Computed values

formula & space group & method & remark & result \\
\hline
Ti$_{5}$Pt & P2/m & r²SCAN & - & unit cell volume (Z = 1) 98.39 Å³ \\
Hg$_{4}$SO$_{4}$ & C222 & r²SCAN & - & conventional cell volume 391.3 Å³; number of atoms in the cell 18 \\
LiNbO3-type manganese metastannate & - & rigid-ion Morse (force field) & - & unit cell volume (hexagonal axes) 354.3 Å³; number of formula units Z 6; volume per atom 11.81 Å³ \\
Ba$_{2}$Sn$_{3}$Sb & Fmmm & r²SCAN & - & volume of the conventional unit cell (48 atoms) 1764 Å³; volume per atom 36.74 Å³ \\
Mg$_{2}$SnPBr$_{3}$ & P$\bar{3}$m1 & r2SCAN+rVV10 & - & conventional cell volume 351.0 Å³; number of formula units Z 2 \\
face-centered cubic titanium & - & r²SCAN & - & cell volume (4 atoms) 69.46 Å³; volume per atom 17.36 Å³ \\
sodium thioarsenite & R3c & GGA-PBE & - & cell volume (hexagonal axes) 1003 Å³; number of atoms in the cell 42; volume per atom 23.87 Å³ \\
CaPd$_{4}$In$_{2}$Al & R$\bar{3}$m & r²SCAN & - & unit cell volume (hexagonal axes, 24 atoms) 432.7 Å³ \\
TaPd$_{3}$ & Pm$\bar{3}$m & WC & - & volume of the conventional unit cell 60.62 Å³; number of atoms in the cell 4 \\
CuGaSiO4 & Cc & r²SCAN & - & unit cell volume 315.2 Å³; number of formula units Z 4 \\
CaPd$_{4}$P$_{2}$ & P4$_{2}$/mnm & r²SCAN & - & volume of the unit cell (14 atoms) 224.6 Å³; volume per atom 16.04 Å³ \\
MgZnO$_{2}$ & C2 & SevenNet-l3i5 (machine-learned potential) & - & cell volume V 295.9 Å³; number of formula units Z 6 \\
InGa3N4 & P-6m2 & MACE-MPA-0 (machine-learned potential) & - & cell volume 99.78 Å³; number of atoms in the cell 8 \\
CdHgSSe & Ima2 & Stillinger-Weber (force field) & - & unit cell volume 845.0 Å³; number of formula units Z 8 \\
TiVN & P3m1 & HSE & - & unit cell volume (3 atoms) 33.11 Å³ \\
trifluorosulfonium tetrafluoroborate & I$\bar{4}$2m & HSE06+D3 & - & unit cell volume (Z = 8) 1517 Å³ \\
La$_{5}$Pb$_{3}$N & I4/mcm & GGA-PBE & - & unit cell volume (Z = 4) 1158 Å³ \\
CsRbWO$_{4}$ & I$\bar{4}$ & CHGNet 0.3.0+D3(BJ) (machine-learned potential) & - & unit cell volume (Z = 2) 423.6 Å³; volume per atom 30.25 Å³ \\
CaPd2Pb & Immm & HISS & - & unit cell volume 160.2 Å³; number of formula units Z 2 \\
CsCdAs & C2/m & PET-MAD-S 1.6 (machine-learned potential) & doubtful: it relaxed to a cell whose proportions differ from the given one's by over 8% & volume of the conventional unit cell 450.4 Å³; number of formula units Z 4 \\
Zr2NbMoN4 & Pmm2 & PET-OMat-S (machine-learned potential) & - & unit cell volume (Z = 1) 90.04 Å³ \\
GaAlO$_{3}$ & R32 & MACE-MPA-0+D3(BJ) (machine-learned potential) & - & conventional cell volume (hexagonal axes, 30 atoms) 275.2 Å³; volume per atom 9.174 Å³ \\
CuHg$_{2}$GaSe$_{3}$S & Cm & GGA-PBEsol & - & unit cell volume 384.7 Å³; number of formula units Z 2; volume per atom 24.04 Å³ \\
potassium phosphide & P6$_{3}$/mmc & PET-OMat-S (machine-learned potential) & - & volume of the conventional unit cell 290.1 Å³; number of formula units Z 2; volume per atom 36.26 Å³ \\